r2SCAN run on Ca6Ge2NF in Fm-3m, cubic finished: G-modulus = 46.6 GPa, modulus of elasticity = 108 GPa, Poisson's ratio ν = 0.16, ρ = 3.20 g/cm³, B = 53.9 GPa, AU = 0.01
r2SCAN+rVV10 run on C10H8O6Zn in C2/c, monoclinic finished: G-modulus = 6.0 GPa, modulus of elasticity = 15.9 GPa, Poisson's ratio ν = 0.32, ρ = 1.92 g/cm³, B = 12.6 GPa, AU = 7.9
r2SCAN run on Th2Zn in I4/mcm, tetragonal finished: G-modulus = 31.4 GPa, modulus of elasticity = 81.8 GPa, Poisson's ratio ν = 0.31, ρ = 10.9 g/cm³, B = 70.0 GPa, AU = 0.28
r2SCAN run on Sc6Mg5Ag in Cmmm, orthorhombic finished: G-modulus = 33.9 GPa, modulus of elasticity = 84.5 GPa, Poisson's ratio ν = 0.25, ρ = 3.06 g/cm³, B = 55.7 GPa, AU = 2.4
r2SCAN+rVV10 run on TaIr2AlSb2 in I-42d, tetragonal finished: G-modulus = 65 GPa, modulus of elasticity = 174 GPa
r2SCAN run on Sc3PdGa5 in P-62m finished: G-modulus = 70.7 GPa, modulus of elasticity = 174 GPa, Poisson's ratio ν = 0.23, ρ = 6.27 g/cm³, B = 106 GPa, AU = 0.17
r2SCAN run on cobalt distannide in Cmce, orthorhombic finished: G-modulus = 59.0 GPa, modulus of elasticity = 140 GPa, Poisson's ratio ν = 0.19, ρ = 8.71 g/cm³, B = 74.0 GPa, AU = 0.15
r2SCAN run on yttrium scandate in R-3, rhombohedral finished: G-modulus = 73.0 GPa, modulus of elasticity = 191 GPa, Poisson's ratio ν = 0.31, ρ = 4.63 g/cm³, B = 163 GPa, AU = 0.31 [measured: YScO3 (perovskite, Pnma): density 4.931 g/cm³ (from unit-cell volume)]
r2SCAN run on LaNb2Ge2 in I4/mmm finished: G-modulus = 52 GPa, modulus of elasticity = 136 GPa
r2SCAN+rVV10 run on B33 ZrNi in Cmcm finished: G-modulus = 40 GPa, modulus of elasticity = 110 GPa
r2SCAN run on BaCoN3 in C2/m, monoclinic finished: G-modulus = 12.5 GPa, modulus of elasticity = 34.3 GPa, Poisson's ratio ν = 0.37, ρ = 4.20 g/cm³, B = 40.9 GPa, AU = 2.4
r2SCAN run on LuNi2Ge3 in I4/mmm, tetragonal finished: G-modulus = 60 GPa, modulus of elasticity = 154 GPa
r2SCAN run on Mg2CuGa6 in C2/m, monoclinic finished: G-modulus = 12.8 GPa, modulus of elasticity = 36.1 GPa, Poisson's ratio ν = 0.41, ρ = 5.64 g/cm³, B = 69.4 GPa, AU = 4.8
r2SCAN+rVV10 run on Sc4SbTe4 in C2/m finished: G-modulus = 35.0 GPa, modulus of elasticity = 85.6 GPa, Poisson's ratio ν = 0.22, ρ = 5.44 g/cm³, B = 51.3 GPa, AU = 0.44
r2SCAN+rVV10 run on La7BiO12 in Pa-3, cubic finished: G-modulus = 41 GPa, modulus of elasticity = 110 GPa
r2SCAN run on GaAlGeSiAs2 in Pmn2_1, orthorhombic finished: G-modulus = 51 GPa, modulus of elasticity = 125 GPa
r2SCAN+rVV10 run on Ba2GaAsN in P2_1/m, monoclinic finished: G-modulus = 23.6 GPa, modulus of elasticity = 60.8 GPa, Poisson's ratio ν = 0.29, ρ = 5.54 g/cm³, B = 47.3 GPa, AU = 0.29
r2SCAN run on Y2S in P4/nmm, tetragonal finished: G-modulus = 44 GPa, modulus of elasticity = 109 GPa
r2SCAN+U+rVV10 run on NiMn5O12 in C2/m finished: G-modulus = 53.2 GPa, modulus of elasticity = 131 GPa, Poisson's ratio ν = 0.23, ρ = 4.70 g/cm³, B = 44.6 GPa, AU = 13
r2SCAN run on FeCoSi in P-62m, hexagonal finished: G-modulus = 101 GPa, Poisson's ratio ν = 0.29, ρ = 6.96 g/cm³, B = 204 GPa, AU = 0.57
r2SCAN run on NiAl14 in P4_2/mnm, tetragonal finished: G-modulus = 21.9 GPa, modulus of elasticity = 61.0 GPa, Poisson's ratio ν = 0.39, ρ = 3.10 g/cm³, B = 95.9 GPa, AU = 3.2
r2SCAN+rVV10 run on C12H18N2O3S in P-1, triclinic finished: G-modulus = 4.4 GPa, modulus of elasticity = 11.7 GPa, Poisson's ratio ν = 0.31, ρ = 1.42 g/cm³, B = 10.0 GPa, AU = 7.2
r2SCAN run on SiB2O5 in C222_1, orthorhombic finished: G-modulus = 19 GPa, modulus of elasticity = 45 GPa
r2SCAN run on Nd2CuGe2O8 in Cm, monoclinic finished: G-modulus = 41.6 GPa, modulus of elasticity = 110 GPa, Poisson's ratio ν = 0.32, ρ = 6.20 g/cm³, B = 90.8 GPa, AU = 2.6